{"formula": "V6AlSn", "sg": "#200", "xc": "DFT-PBEsol", "remark": "other calculations of this phase find no net moment", "net moment [μB/formula unit]": 1.24}
{"formula": "Zn2HfO4", "sg": "#91", "xc": "DFT-HSE06", "net moment [μB/formula unit]": 0.00}
{"formula": "LiAuS", "sg": "#70", "xc": "r2SCAN+rVV10", "net moment [μB/formula unit]": 0.00}
{"formula": "CoAu5InSn", "sg": "#6", "xc": "DFT-HSE06", "remark": "another spin order may be lower", "net moment [μB/formula unit]": 1.98}
{"formula": "CsCl-type ScMg", "xc": "DFT-r2SCAN", "remark": "the magnetic order is undecided", "net moment [μB/formula unit]": 0.00}
{"formula": "mercury(II) phosphide", "sg": "#166", "xc": "r2SCAN+rVV10", "net moment [μB/formula unit]": 0.00}
{"formula": "CoV2Se4", "sg": "#12", "xc": "DFT-r2SCAN", "net moment [μB/formula unit]": 0.00}
{"formula": "CuMn2F6", "sg": "#2", "xc": "r2SCAN+U", "net moment [μB/formula unit]": 9.0}
{"formula": "VFeN2", "sg": "#115", "xc": "DFT-PBEsol", "remark": "another spin order may be lower", "net moment [μB/formula unit]": 0.61}
{"formula": "La2NCl3", "sg": "#132", "xc": "r2SCAN+rVV10", "net moment [μB/formula unit]": 0.00}
{"formula": "Sr2MnSnO6", "sg": "#164", "xc": "AM05+U", "remark": "another spin order may be lower", "net moment [μB/formula unit]": 3.0}
{"formula": "Ba2ZnWO6", "sg": "Fm-3m", "xc": "DFT-r2SCAN", "net moment [μB/formula unit]": 0.00}
{"formula": "CoPt8", "sg": "I4/mmm", "xc": "HSEsol", "net moment [μB/formula unit]": 4.74}
{"formula": "SrSnO2", "sg": "#11", "xc": "rev-vdW-DF2", "net moment [μB/formula unit]": 0.00}
{"formula": "erbium rhodium boride", "sg": "#137", "xc": "DFT-r2SCAN", "remark": "4f moments left out", "net moment [μB/formula unit]": 0.00}
{"formula": "VCo3Al2", "sg": "#123", "xc": "DFT-r2SCAN", "net moment [μB/formula unit]": 0.00}